Calculated properties

Compound; Space group; Case; Functional; Result
trigonal AgZnRhF6; P-31c, #163; -; r²SCAN; "phonon entropy at 50 K 29.7 J/(mol K); phonon entropy at 100 K 80.1 J/(mol K); phonon entropy at 200 K 171.9 J/(mol K); phonon entropy at 298 K 243.9 J/(mol K); phonon entropy at 600 K 387.0 J/(mol K); phonon entropy at 1000 K 498.6 J/(mol K)"
Co2Pt; -; film with its surfaces parallel to the (001) planes, about 11 Å thick, with Ni for the outermost Co; PBEsol+DMFT; γ 55.92 mJ/(mol K²)
NiGaTe2; P3m1; -; PET-MAD, harmonic, at constant volume, on a structure that the potential relaxed and DFT didn't; constant-volume heat capacity C_V at 298 K (MLIP, harmonic approximation) 95.6 J/(mol K)
cubic Pd3Ga; Pm-3m, #221; -; PBEsol+DMFT; γ 7.068 mJ/(mol K²)